We ran DFT (r2SCAN) on F$_5$ScSn (Immm) and found that its unit-cell volume is 242.1 Å³, its number of atoms in the cell is 14 and its volume per atom is 17.29 Å³.
We ran DFT (r2SCAN) on BrCa$_2$CuO$_2$ (R$\bar{3}$m) and found that its volume of the conventional unit cell (hexagonal axes, Z = 3) is 341.8 Å³ and its volume per atom is 18.99 Å³.